GdPd$_{2}$Ga$_{3}$ (space group P6/mmm) by PBEsol => unit cell volume (Z = 1) 102.7 Å³
SnGeSb$_{2}$Te$_{2}$Se$_{3}$ (space group Cm) by r²SCAN => unit cell volume (Z = 2) 537.6 Å³, volume per atom 29.87 Å³
Mg$_{6}$S$_{5}$Se (space group C2/m) by HSE06 => volume of the unit cell 429.9 Å³, number of formula units Z 2
NaAg$_{2}$RhF$_{8}$ (space group P$\bar{1}$) by r²SCAN => conventional cell volume (12 atoms) 175.4 Å³
Ba$_{2}$CeO$_{4}$ (space group P2$_{1}$/c) by r²SCAN => volume of the unit cell (Z = 2) 266.1 Å³
Ca$_{2}$SnBr$_{6}$ (space group P$\bar{3}$1m) by r2SCAN+rVV10 => unit-cell volume 294.8 Å³, number of formula units Z 1
CdTi$_{2}$Si$_{2}$N$_{5}$ (space group R$\bar{3}$m) by r2SCAN+rVV10 => cell volume (hexagonal axes, Z = 3) 346.8 Å³
MoVSi2 (space group P2/m) by PET-OMAD-S (machine-learned potential) => unit-cell volume 53.39 Å³, number of formula units Z 1
Sc2Pt3Pd3 (space group Pmmm) by LAK => cell volume (8 atoms) 132.9 Å³, volume per atom 16.62 Å³
LiMg$_{2}$Cd$_{3}$O$_{8}$ (space group R3m) by PBEsol => unit cell volume (hexagonal axes, Z = 3) 519.5 Å³
ε-HfH$_{2}$ by PET-OMAD-S (machine-learned potential) => volume of the unit cell 50.90 Å³, number of formula units Z 2
TaMo$_{2}$SeS$_{5}$ (space group Cm) by rev-vdW-DF2 => volume of the conventional unit cell (18 atoms) 334.3 Å³
CaFe$_{2}$S$_{4}$ (space group C2/c) by r²SCAN => cell volume V (28 atoms) 657.4 Å³
CoAgCuAl$_{5}$ (space group P3m1) by PBEsol => unit cell volume 118.3 Å³, number of formula units Z 1
TlSr$_{2}$MnCl$_{8}$ (space group P2/m) by r2SCAN+U+rVV10 => cell volume (12 atoms) 356.6 Å³
Cu$_{2}$Ag$_{3}$ (space group C2/m) by EAM (force field) (remark: doubtful: it relaxed to a cell whose proportions differ from the given one's by over 8%) => unit-cell volume 153.8 Å³, number of atoms in the cell 10